DFT results

## ferroelectric caesium dihydrogen phosphate
r²SCAN results
remark: signs depend on the cell's orientation
piezoelectric stress coefficient (e34): -0.06 C/m²
piezoelectric stress coefficient (e36): -0.01 C/m²

## rubidium hydrogen selenate (P1)
r²SCAN results
remark: signs depend on the cell's orientation
piezoelectric stress coefficient (e31): -0.01 C/m²
piezoelectric stress coefficient (e32): 0.00 C/m²
piezoelectric stress coefficient (e33): 0.01 C/m²
piezoelectric stress coefficient (e34): 0.00 C/m²
piezoelectric stress coefficient (e35): 0.01 C/m²
piezoelectric stress coefficient (e36): -0.01 C/m²

## ZnO (P63mc)
r²SCAN results
remark: signs depend on the cell's orientation
piezoelectric stress coefficient (e15): -0.50 C/m²
piezoelectric stress coefficient (e31): -0.54 C/m²
piezoelectric stress coefficient (e33): 1.08 C/m²

## SrSiP2 (I-42d)
r²SCAN results
remark: signs depend on the cell's orientation
piezoelectric stress coefficient (e14): 0.35 C/m²
piezoelectric stress coefficient (e36): 1.65 C/m²

## ordered CdTe0.25Se0.75 (R3m)
r2SCAN+rVV10 and r2SCAN results
remark: signs depend on the cell's orientation
piezoelectric stress coefficient (e15): -0.10 C/m²
piezoelectric stress coefficient (e22): 0.14 C/m²
piezoelectric stress coefficient (e31): -0.08 C/m²
piezoelectric stress coefficient (e33): 0.24 C/m²

## BaI2 (P-62m)
r2SCAN+rVV10 and r2SCAN results
remark: signs depend on the cell's orientation
piezoelectric stress coefficient (e11): -0.43 C/m²

## Fe3MnTe4 (Cm)
r2SCAN+U and HSE06 results
remark: signs depend on the cell's orientation
piezoelectric stress coefficient (e11): -0.02 C/m²
piezoelectric stress coefficient (e12): 0.01 C/m²
piezoelectric stress coefficient (e13): 0.02 C/m²
piezoelectric stress coefficient (e15): 0.08 C/m²
piezoelectric stress coefficient (e24): -0.05 C/m²
piezoelectric stress coefficient (e26): 0.03 C/m²

## Au3Sm3Sb4 (I-43d)
r2SCAN+rVV10 and r2SCAN results
remark: signs depend on the cell's orientation
piezoelectric stress coefficient (e14): -0.70 C/m²

## CrGaNiO4 (P4122)
r2SCAN+U and HSE06 results
remark: signs depend on the cell's orientation
piezoelectric stress coefficient (e14): 0.01 C/m²

## copper tungsten selenide (P-42m)
r2SCAN+rVV10 and r2SCAN results
remark: signs depend on the cell's orientation
piezoelectric stress coefficient (e14): 0.04 C/m²
piezoelectric stress coefficient (e36): 0.12 C/m²

## Sb2O2(CO3) (Cm)
r2SCAN+rVV10 and r2SCAN results
remark: signs depend on the cell's orientation
piezoelectric stress coefficient (e31): 0.72 C/m²
piezoelectric stress coefficient (e32): 0.45 C/m²
piezoelectric stress coefficient (e33): 1.54 C/m²
piezoelectric stress coefficient (e35): -0.02 C/m²

## MnZnS2 (P3m1)
r2SCAN and HSE06 results
remark: signs depend on the cell's orientation
piezoelectric stress coefficient (e15): 0.12 C/m²
piezoelectric stress coefficient (e22): -0.05 C/m²
piezoelectric stress coefficient (e31): 0.12 C/m²
piezoelectric stress coefficient (e33): -0.19 C/m²

## KTbP4O12 (P21)
r²SCAN results
remark: signs depend on the cell's orientation
piezoelectric stress coefficient (e34): -0.10 C/m²
piezoelectric stress coefficient (e36): -0.06 C/m²

## Ca4AsNSe (I4mm)
r²SCAN results
remark: signs depend on the cell's orientation
piezoelectric stress coefficient (e15): -0.28 C/m²
piezoelectric stress coefficient (e31): 0.29 C/m²
piezoelectric stress coefficient (e33): -0.79 C/m²

## 6H-zinc monosulfide
r²SCAN results
remark: signs depend on the cell's orientation
piezoelectric stress coefficient (e15): -0.09 C/m²
piezoelectric stress coefficient (e31): -0.10 C/m²
piezoelectric stress coefficient (e33): 0.16 C/m²

## MgSrBaSb2 (Cmc21)
r2SCAN+rVV10 and r2SCAN results
remark: signs depend on the cell's orientation
piezoelectric stress coefficient (e15): 0.06 C/m²
piezoelectric stress coefficient (e24): 0.21 C/m²
piezoelectric stress coefficient (e31): -0.01 C/m²
piezoelectric stress coefficient (e32): 0.50 C/m²
piezoelectric stress coefficient (e33): -0.74 C/m²

## MgAg2SiS4 (I-4)
r²SCAN results
remark: signs depend on the cell's orientation
piezoelectric stress coefficient (e14): 0.39 C/m²
piezoelectric stress coefficient (e15): -0.08 C/m²
piezoelectric stress coefficient (e31): -0.07 C/m²
piezoelectric stress coefficient (e36): 0.19 C/m²